First-principles data

When Ta<sub>6</sub>WMnFe<sub>8</sub>Sb<sub>8</sub> (space group F-43m) (double counting: fixed, bands: r2scan, kelvin: 600) is calculated with r2SCAN+DMFT at 600 K with a fixed double counting, the relative resistivity variation (assumed scattering rate 1/τ → 0.1/τ) is 32 %, the paramagnetic PF (DMFT, 600 K) is 0.6 μW/(cm K²) and the electronic contribution to the thermal conductivity of the paramagnetic phase at 600 K (DMFT) is 0.1 W m⁻¹ K⁻¹.